DFT results

When alpha-Fe2O3 in R-3c (temperature: 300) is calculated with Boltzmann equation in r²SCAN+U (remark: without scattering by spins), the mean lattice thermal conductivity in r2SCAN+U at 300 K is 14.6 W/(m K), the lattice thermal conductivity in its worst direction at 300 K by the Boltzmann equation in r2SCAN+U is 14.26 W/(m K) and the ratio of the best direction's lattice thermal conductivity to the worst's at 300 K by the Boltzmann equation in r2SCAN+U is 1.07. In experiments on it, the thermal conductivity is 15 W/(m K) (298 K).
When Mg1 O4 Si1 V1 in Imma, orthorhombic (temperature: 300) is calculated with Boltzmann equation in r²SCAN+U (remark: without scattering by spins), the mean lattice thermal conductivity in r2SCAN+U at 300 K is 26.8 W/(m K), the lattice thermal conductivity in its worst direction at 300 K by the Boltzmann equation in r2SCAN+U is 23.46 W/(m K) and the ratio of the best direction's lattice thermal conductivity to the worst's at 300 K by the Boltzmann equation in r2SCAN+U is 1.21.
We ran Boltzmann equation in r²SCAN+U on ZnMnTeO6 in P42nm (temperature: 300) (remark: without scattering by spins) and found that its mean lattice thermal conductivity in r2SCAN+U at 300 K is 15.72 W/(m K), its lattice thermal conductivity in its worst direction at 300 K by the Boltzmann equation in r2SCAN+U is 15.28 W/(m K) and its ratio of the best direction's lattice thermal conductivity to the worst's at 300 K by the Boltzmann equation in r2SCAN+U is 1.09.